Computed values

| formula | space group | theory | static k value |
|---|---|---|---|
| ordered K1.5Na0.5AuP | Pm | r2SCAN+rVV10 | 13.8 |